First-principles data

Calculations on HfCuSiP [P4/nmm] with DFT-r2SCAN yield a mean interband ε″ (800–2500 nm) of 26.
Calculations on Zr3Pd4Bi4 [I-42m] with HSE06 + SOC yield a σaa/τ at zero doping and T = 300 K of 7.3e-05 ×10¹⁸ per Ω m s, a σaa/τ at zero doping and T = 600 K of 0.037 ×10¹⁸ per Ω m s, a σaa/τ at zero doping and T = 900 K of 0.37 ×10¹⁸ per Ω m s, a relaxation-time-normalized electrical conductivity of the undoped crystal parallel to the c axis at 300 K of 1.7e-05 ×10¹⁸ per Ω m s, a relaxation-time-normalized electrical conductivity of the undoped crystal parallel to the c axis at 600 K of 0.014 ×10¹⁸ per Ω m s and a relaxation-time-normalized electrical conductivity of the undoped crystal parallel to the c axis at 900 K of 0.22 ×10¹⁸ per Ω m s.